- In2SnGeGa2S6 (space group Amm2): DFT-PBEsol cell volume 488.9 Å³, number of formula units Z 2